Cd2ZnTe3 (Cc), Sm on Cd's site, site 4a at 0 0.08 0 / r2SCAN+rVV10 with HSE06 band edges (remark: 4f levels left out) / donor level (+/0) above Ev: 1.75 eV / donor level (+/0) below Ec: 0.01 eV
fergusonite YNbO4 (C2/c), interstitial Nb / DD-RSH-CAM / transition level (5+/4+) above Ev: 2.98 eV / transition level (5+/4+) below Ec: 3.41 eV / transition level (4+/3+) above Ev: 3.19 eV / transition level (4+/3+) below Ec: 3.20 eV / triple donor level (3+/2+) above Ev: 3.53 eV / triple donor level (3+/2+) below Ec: 2.86 eV